Calculations on the sodium indium aluminum sulfide Na₂InAlS₄ (I-4) with r2SCAN yield a V/N of 24.4 Å³ per atom.
Calculations on LiTi₂(PO₄)₃ (R-3c) with r2SCAN yield a vibrational Helmholtz energy A_vib at 50 K of 91 meV atom⁻¹, a vibrational Helmholtz energy A_vib at 100 K of 90 meV atom⁻¹, a vibrational Helmholtz energy A_vib at 200 K of 83 meV atom⁻¹, a vibrational Helmholtz energy A_vib at 298 K of 69 meV atom⁻¹, a vibrational Helmholtz energy A_vib at 600 K of -3 meV atom⁻¹ and a vibrational Helmholtz energy A_vib at 1000 K of -151 meV atom⁻¹.
With r2SCAN, we obtain for intermetallic MgHfAu₂ (P4/mmm) a bare plasma frequency ω_pl of 6.50 eV, an rms Fermi velocity ⟨v_F²⟩^(1/2) of 7.94 ×10⁵ m/s, a bulk resistivity × electron mean free path of 9.70 ×10⁻¹⁶ Ω m², a minimum plasma frequency of 6.03 eV, a largest principal plasma frequency of 6.72 eV and a product of resistivity and electron mean free path along the most favourable axis of 8.82 ×10⁻¹⁶ Ω m².
Calculations on the lanthanum beryllium hydride LaBeH₅ (Imm2) with r2SCAN yield an electric field gradient (EFG) V_zz at lanthanum nuclei of 4.98 ×10²¹ V/m², an EFG asymmetry parameter η at the La site of 0.60, a La quadrupolar coupling magnitude of 24.8 MHz, a highest La NQR frequency of 5.11 MHz, an electric field gradient (EFG) V_zz at beryllium nuclei of 0.34 ×10²¹ V/m² and an EFG asymmetry parameter η at the Be site of 0.03.
Calculations on NbMoW₂Ru₄Co₈ (I4mm) (at p = 7.5 GPa) with PBEsol+DMFT yield a largest lasting magnetic moment of any d shell in the paramagnetic regime of 0.191 μB, a largest unscreened (instantaneous) d-shell local moment of 1.760 μB and a m*/m_band of 1.358.
With r²SCAN+rVV10, we obtain for the calcium cadmium tin bromide Ca₂CdSnBr₈ (P2/m) an electron band mass of 1.40 m₀.
With r2SCAN, we obtain for BaSrZnAsSb (Pm) a harmonic mean of the directional hole effective masses of 0.207 m₀, a highest Γ-point phonon frequency of the simulation cell of 257.8 cm⁻¹ and a ΔH_mix relative to Ba₂ZnAsSb (P21/m) and Sr₂ZnAsSb (P21/m) of 4.300 meV atom⁻¹.
Calculations on Sc2VInC (P4/mmm) with r2SCAN yield an absorptive part ε_2 of the interband dielectric function averaged from 800 to 2500 nm of 19.
Calculations on electrons in Y4Al4O11 (P1) with r²SCAN + SOC yield a S (300 K, doping 1e+18 cm⁻³) of -610 uV/K, a S (300 K, doping 1e+19 cm⁻³) of -412 uV/K, a S (300 K, doping 1e+20 cm⁻³) of -219 uV/K and a S (300 K, doping 1e+21 cm⁻³) of -71 uV/K.
With r2SCAN, we obtain for Fe2Co2B (Amm2) an enthalpy of formation of -0.17 eV per atom.
Calculations on the lithium cobalt fluoride Li₂CoF₄ (C2/m) with HSE06 yield a computed bandgap of 4.93 eV.
With MGGAC, we obtain for a neutral vacant palladium site (Va_Pd) in intermetallic PdCu₆ (R-3m) (28-atom host supercell) an average DOS within approximately ±0.4 eV of the Fermi level of 0.289 states/eV per atom.
With r²SCAN+rVV10, we obtain for the strontium uranium sulfide Sr₃US₇ (Imm2) a mean atoms-in-molecules (AIM) charge on Sr of 1.54 e, a mean atoms-in-molecules (AIM) charge on U of 2.13 e and a mean atoms-in-molecules (AIM) charge on S of -0.96 e.
With r²SCAN+rVV10, we obtain for Rb2N2Te (C2/c) a N quadrupolar coupling magnitude of 5.28 MHz, a highest N NQR frequency of 3.96 MHz, an electric field gradient (EFG) V_zz at tellurium nuclei of 0.21 ×10²¹ V/m² and an EFG asymmetry parameter η at the Te site of 0.92.
Calculations on the scandium tantalum boride ScTaB₄ (Immm) with HSE06 yield an average DOS within approximately ±0.2 eV of the Fermi level of 0.105 states/eV per atom.
Calculations on intermetallic Zn₉GaAl₂ (P4/mmm) with r2SCAN yield a distance between the nearest zinc and aluminum atoms of 2.75 angstrom, a closest Zn–Zn contact distance of 2.75 angstrom and a distance between the nearest zinc and gallium atoms of 2.76 angstrom.
With r2SCAN, we obtain for LiCe(BH₄)₃Cl (I-43m) an electric field gradient (EFG) V_zz at boron nuclei of -0.57 ×10²¹ V/m², an EFG asymmetry parameter η at the B site of 0.15, a B quadrupolar coupling magnitude of 0.557 MHz, a highest B NQR frequency of 0.280 MHz, an electric field gradient (EFG) V_zz at chlorine nuclei of -1.85 ×10²¹ V/m² and an EFG asymmetry parameter η at the Cl site of 0.00.
Calculations on the titanium platinum sulfide TiPtS₄ (P2/m) with r²SCAN+rVV10 (remark: doubtful: it includes the strain energy of another functional's geometry) yield an enthalpy of formation of -0.97 eV per atom.
With r²SCAN with HSE06 band edges, we obtain for antisite sulfur on the oxygen sublattice (S_O) in hexagonal Y₂O₂S (P-3m1) (growth conditions giving the lowest defect formation energy) a defect formation energy at mid-gap of 1.72 eV.
Calculations on TlMgF5 (C2/c) with r2SCAN yield an electric field gradient (EFG) V_zz at thallium nuclei of -23.6 ×10²¹ V/m², an EFG asymmetry parameter η at the Tl site of 0.14, an electric field gradient (EFG) V_zz at magnesium nuclei of -0.77 ×10²¹ V/m², an EFG asymmetry parameter η at the Mg site of 0.77, a Mg quadrupolar coupling magnitude of 3.69 MHz and a highest Mg NQR frequency of 1.01 MHz.
With HSE06, we obtain for Sr2CaNpN4 (Fmm2) a computed bandgap of 2.44 eV.
Calculations on Ca2BiCrO6 (Cmc21) with r²SCAN+U yield a Bi quadrupolar coupling magnitude of 315 MHz, a highest Bi NQR frequency of 52.3 MHz, an electric field gradient (EFG) V_zz at chromium nuclei of 9.61 ×10²¹ V/m², an EFG asymmetry parameter η at the Cr site of 0.13, a Cr quadrupolar coupling magnitude of 34.8 MHz and a highest Cr NQR frequency of 17.5 MHz.
Calculations on LaSnOTe₂ (P4/nmm) with r²SCAN+rVV10 yield an average Bader volume per La atom of 20.0 Å³, an average Bader volume per Sn atom of 24.7 Å³, an average Bader volume per O atom of 13.4 Å³ and an average Bader volume per Te atom of 41.0 Å³.
Calculations on intermetallic W₂Rh₉Ga (P4/mmm) with r2SCAN yield a N(E_F) of 0.54 per eV per atom.